Task: estimate the r2SCAN result for tetragonal BeInBS₄ (No. 82).
Answer: total spin moment 0.00 μB/formula unit

Q: What does r2SCAN give for orthorhombic Nd₃B₂N₃ (No. 65) (remark: 4f moments left out)?
A: The magnetic moment is 0.00 μB/formula unit.

Task: estimate the r2SCAN result for hexagonal Ti₈CrB₁₈ (No. 191) (remark: the magnetic order is undecided).
Answer: magnetic moment per formula unit 1.73 μB

Task: estimate the r2SCAN result for La2CuS4 (P21/c).
Answer: net magnetic moment 0.00 μB per formula unit

Q: What does r2SCAN give for tetragonal Mo₄CrMn₃ (No. 123) (remark: doubtful; another spin order may be lower)?
A: The magnetic moment is 4.74 μB per formula unit.

Task: estimate the r2SCAN result for Mo3B2 (P4/mbm).
Answer: net magnetic moment 0.00 μB/formula unit

Task: estimate the PBEsol result for rhombohedral YSiO (No. 166).
Answer: total spin moment per formula unit 0.00 μB

Task: estimate the TPSS result for tetragonal MgMnCu₂N (No. 123).
Answer: total spin moment per formula unit 0.00 μB

Task: estimate the r2SCAN+rVV10 result for Ca3GeSe2S2 (Cmc21).
Answer: magnetic moment 0.00 μB/formula unit

Task: estimate the PBE result for monoclinic TlAg₃Se₂ (No. 12).
Answer: net magnetic moment per formula unit 0.00 μB

Q: What does r2SCAN+U give for tetragonal Mg₄Ni₂GeO₈ (No. 139)?
A: The total magnetic moment per formula unit is 0.00 μB.

Task: estimate the r2SCAN result for tetragonal Zr₃Fe₂Pd (No. 123).
Answer: magnetic moment per formula unit 0.00 μB

Task: estimate the r2SCAN+rVV10 result for cubic PtSnS (No. 198).
Answer: net moment 0.00 μB/formula unit

Task: estimate the HSE06 result for orthorhombic CdZn₃O₄ (No. 31).
Answer: total spin moment per formula unit 0.00 μB

Q: What does r2SCAN+rVV10 give for cubic MgMoOs₂ (No. 225)?
A: The net moment is 0.00 μB/formula unit.

Task: estimate the HSE06 result for Cd4GeS6 (Cc).
Answer: magnetic moment 0.00 μB per formula unit

Q: What does r2SCAN+rVV10 give for monoclinic HgGe₂Bi₂ (No. 12)?
A: The magnetic moment per formula unit is 0.00 μB.

Task: estimate the r2SCAN+rVV10 result for chalcopyrite CuBSe₂.
Answer: net magnetic moment per formula unit 0.00 μB

Task: estimate the r2SCAN result for rhombohedral Fe₂O₃ (iron sesquioxide) (No. 148).
Answer: net magnetic moment 5.0 μB/formula unit

Q: What does r2SCAN give for LaMg4Ir (Pmma)?
A: The magnetic moment per formula unit is 0.00 μB.

Task: estimate the r2SCAN+rVV10 result for monoclinic Li3InCl6 (C2/m).
Answer: magnetic moment 0.00 μB/formula unit

Q: What does RPBE+U give for cubic CoRh₂O₄ (cobalt rhodium oxide) (No. 227) (remark: other calculations of this phase find no net moment)?
A: The total magnetic moment is 3.00 μB/formula unit.

Q: What does r2SCAN+rVV10 give for monoclinic Pb₃Hf₂O₉F₂ (No. 15)?
A: The total magnetic moment is 0.00 μB/formula unit.

Q: What does HSE06 give for cubic MnZnGa₄O₈ (No. 216) (remark: another spin order may be lower)?
A: The net moment is 5.00 μB/formula unit.

Q: What does r2SCAN+rVV10 give for monoclinic Ba₂Ag(PO₄)₂ (No. 12)?
A: The magnetic moment per formula unit is 0.00 μB.

Q: What does rSCAN give for tetragonal NdAu₂Sn₂ (No. 139) (remark: another spin order may be lower)?
A: The magnetic moment is 3.48 μB per formula unit.

Q: What does PBE give for ThAsTe (P21/c)?
A: The magnetic moment is 0.00 μB/formula unit.

Q: What does r2SCAN give for FeCoPtNi (Pm) (remark: another spin order may be lower)?
A: The total magnetic moment is 5.84 μB/formula unit.

Task: estimate the LDA result for monoclinic CsVS₂ (No. 15).
Answer: magnetic moment 0.41 μB per formula unit

Task: estimate the r2SCAN result for tetragonal Pd₅Ni₂Sb (No. 139) (remark: other calculations of this phase find no net moment).
Answer: magnetic moment 2.19 μB per formula unit

Q: What does r2SCAN+U give for orthorhombic CoSnF₇ (No. 63)?
A: The magnetic moment is 0.00 μB per formula unit.

Task: estimate the r2SCAN result for orthorhombic Ba₃O (No. 20) (remark: the magnetic order is undecided).
Answer: total magnetic moment 0.17 μB/formula unit